r2SCAN meta-GGA gives Ag$_9$Al$_2$Sn (P4/mmm) an energy above the ground-state hull of 58 meV/atom, a cohesive energy E$_c$ of 3.02 eV/atom, a DOS at E$_F$ of 0.30 per eV per atom, a Sommerfeld constant without mass enhancement of 8.5 mJ/(mol K²), a ρ of 9.10 g cm⁻³ and a ΔE$_f$ with SOC of 0.005 eV/atom. r2SCAN meta-GGA gives Pd$_3$AuSn$_2$ (P$\bar{3}$m1) an energy above the ground-state hull of 46 meV/atom, a cohesive energy E$_c$ of 4.09 eV/atom, a DOS at E$_F$ of 0.38 per eV per atom, a Sommerfeld constant without mass enhancement of 5.40 mJ/(mol K²), a ρ of 12.04 g cm⁻³ and a ΔE$_f$ with SOC of -0.380 eV/atom. r2SCAN meta-GGA predicts that Pd$_3$Sn$_2$As (Cmc2$_1$) has an energy above the ground-state hull of 27 meV/atom, a cohesive energy E$_c$ of 4.06 eV/atom, a DOS at E$_F$ of 0.31 per eV per atom, a Sommerfeld constant without mass enhancement of 4.44 mJ/(mol K²), a ρ of 9.23 g cm⁻³ and a ΔE$_f$ with SOC of -0.438 eV/atom. In the lab, ZrNiSn (MgAgAs type, F-43m) shows a density of 7.81 g/cm³ (X-ray density, X-ray powder diffraction). r2SCAN meta-GGA predicts that ZrNiSn (P63mc) has an energy above the ground-state hull of 111 meV/atom, a cohesive energy E$_c$ of 5.18 eV/atom, a DOS at E$_F$ of 0.17 per eV per atom, a Sommerfeld constant without mass enhancement of 1.20 mJ/(mol K²), a ρ of 8.05 g cm⁻³ and a ΔE$_f$ with SOC of -0.643 eV/atom. r2SCAN meta-GGA predicts that V$_5$Ru$_6$Rh (Immm) has an energy above the ground-state hull of 49 meV/atom, a cohesive energy E$_c$ of 5.82 eV/atom, a DOS at E$_F$ of 0.81 per eV per atom, a Sommerfeld constant without mass enhancement of 22.8 mJ/(mol K²) and a ρ of 9.90 g cm⁻³. r2SCAN meta-GGA predicts that CaPd$_5$Sb$_2$ (Immm) has an energy above the ground-state hull of 90 meV/atom, a cohesive energy E$_c$ of 4.02 eV/atom, a DOS at E$_F$ of 0.60 per eV per atom, a Sommerfeld constant without mass enhancement of 11.28 mJ/(mol K²), a ρ of 8.67 g cm⁻³ and a ΔE$_f$ with SOC of -0.552 eV/atom. r2SCAN meta-GGA gives BaPtZn$_2$ (R3m) an energy above the ground-state hull of 2 meV/atom, a cohesive energy E$_c$ of 3.26 eV/atom, a DOS at E$_F$ of 0.56 per eV per atom, a Sommerfeld constant without mass enhancement of 5.32 mJ/(mol K²), a ρ of 7.95 g cm⁻³ and a ΔE$_f$ with SOC of -0.581 eV/atom. r2SCAN meta-GGA gives CaCoIrP2 (I-4m2) an energy above the ground-state hull of 80 meV/atom, a cohesive energy E$_c$ of 5.00 eV/atom, a DOS at E$_F$ of 0.33 per eV per atom, a Sommerfeld constant without mass enhancement of 3.90 mJ/(mol K²), a ρ of 7.74 g cm⁻³ and a ΔE$_f$ with SOC of -0.855 eV/atom. r²SCAN+rVV10 gives SrAuAs (P$\bar{6}$m2) an energy above the ground-state hull of 9 meV/atom, a cohesive energy E$_c$ of 3.98 eV/atom, a DOS at E$_F$ of 0.05 per eV per atom, a Sommerfeld constant without mass enhancement of 0.36 mJ/(mol K²), a ρ of 8.16 g cm⁻³ and a ΔE$_f$ with SOC of -1.050 eV/atom. r2SCAN meta-GGA predicts that TiCu$_5$ (F$\bar{4}$3m) has an energy above the ground-state hull of 61 meV/atom, a cohesive energy E$_c$ of 4.04 eV/atom, a DOS at E$_F$ of 0.84 per eV per atom, a Sommerfeld constant without mass enhancement of 11.94 mJ/(mol K²) and a ρ of 8.10 g cm⁻³. r2SCAN meta-GGA predicts that Sc3Ni8Sn (R3m) has an energy above the ground-state hull of 11 meV/atom, a cohesive energy E$_c$ of 4.82 eV/atom, a DOS at E$_F$ of 0.82 per eV per atom, a Sommerfeld constant without mass enhancement of 23.3 mJ/(mol K²), a ρ of 7.48 g cm⁻³ and a ΔE$_f$ with SOC of -0.436 eV/atom. r2SCAN meta-GGA predicts that CaAg12 (I4/mmm) has an energy above the ground-state hull of 28 meV/atom, a cohesive energy E$_c$ of 2.86 eV/atom, a DOS at E$_F$ of 0.31 per eV per atom, a Sommerfeld constant without mass enhancement of 9.4 mJ/(mol K²) and a ρ of 8.96 g cm⁻³. r2SCAN meta-GGA predicts that Sr$_2$MgGa (Fm$\bar{3}$m) has an energy above the ground-state hull of 92 meV/atom, a cohesive energy E$_c$ of 2.24 eV/atom, a DOS at E$_F$ of 0.70 per eV per atom, a Sommerfeld constant without mass enhancement of 6.60 mJ/(mol K²) and a ρ of 3.47 g cm⁻³. r2SCAN meta-GGA predicts that CrNi$_{14}$Cu (P4/mmm) has an energy above the ground-state hull of 34 meV/atom, a cohesive energy E$_c$ of 4.50 eV/atom, a DOS at E$_F$ of 1.12 per eV per atom, a Sommerfeld constant without mass enhancement of 42.1 mJ/(mol K²) and a ρ of 9.08 g cm⁻³. r2SCAN meta-GGA gives PdCu$_3$Al$_2$ (Fddd) an energy above the ground-state hull of 58 meV/atom, a cohesive energy E$_c$ of 4.21 eV/atom, a DOS at E$_F$ of 0.27 per eV per atom, a Sommerfeld constant without mass enhancement of 3.78 mJ/(mol K²) and a ρ of 7.54 g cm⁻³. r2SCAN meta-GGA predicts that BaSrCuSi$_3$ (Fmmm) has an energy above the ground-state hull of 4 meV/atom, a cohesive energy E$_c$ of 4.14 eV/atom, a DOS at E$_F$ of 0.15 per eV per atom, a Sommerfeld constant without mass enhancement of 2.16 mJ/(mol K²) and a ρ of 4.30 g cm⁻³.